compound, symmetry, method, cell volume [Å³], number of atoms in the cell
MnO2, Pbcn, r2SCAN, 108.5, 12